DFT results

We ran DFT-r2SCAN on WReB (Ima2) and found that its cell volume V is 142.3 Å³ and its number of formula units Z is 4.
When zinc-blende SiGe (F-43m) is calculated with DFT-r2SCAN, the cell volume V is 171.3 Å³ and the number of formula units Z is 4.
When KNaBeGeBr6 (R3) is calculated with DFT-PBEsol, the cell volume V (hexagonal axes) is 957.6 Å³, the number of formula units Z is 3 and the volume per atom is 31.92 Å³.
We ran DFT-PBEsol on TaWCo₆ (P4/mmm) and found that its cell volume V is 90.82 Å³ and its number of atoms in the cell is 8.
When GeBi2Sb2Te7 (P3m1) is calculated with rev-vdW-DF2, the cell volume V (Z = 1) is 390.0 Å³.
We ran DFT-HSE06 on BiGaO3 (R3c) and found that its cell volume V (hexagonal axes) is 366.0 Å³ and its number of atoms in the cell is 30.
We ran DFT-r2SCAN on Pb₃SnSe₂Te₂ (P4/mmm) and found that its cell volume V is 253.2 Å³, its number of formula units Z is 1 and its volume per atom is 31.65 Å³.
We ran DFT-r2SCAN on Zr5HgSb3 (P63/mcm) and found that its cell volume V (Z = 2) is 392.9 Å³.
We ran DFT-HSE06 on Ba5Se4Te (I4/m) and found that its cell volume V is 759.2 Å³, its number of formula units Z is 2 and its volume per atom is 37.96 Å³.
When TaMnNi5Rh (Pmmm) is calculated with SCAN, the cell volume V (Z = 1) is 95.09 Å³ and the volume per atom is 11.89 Å³.
When Hf₃N₂ (C2/m) is calculated with SCAN+rVV10, the cell volume V (10 atoms) is 135.1 Å³.
When tetragonal lead(II) titanate is calculated with DFT-PBEsol, the cell volume V is 63.55 Å³, the number of atoms in the cell is 5 and the volume per atom is 12.71 Å³.
We ran DFT-r2SCAN on BaInAu₂Zn₂ (C2/m) and found that its cell volume V (Z = 2) is 276.7 Å³.
When Al₄C₂Ge (R3m) is calculated with DFT (LDA), the cell volume V (hexagonal axes) is 295.9 Å³ and the number of atoms in the cell is 21.
When MgZn₂O₃ (Cm) is calculated with PET-OMat-S (machine-learned potential), the cell volume V is 296.3 Å³ and the number of atoms in the cell is 24.
When Ga₅PAs₄ (Cm) is calculated with DFT-PBEsol, the cell volume V is 442.5 Å³ and the number of formula units Z is 2.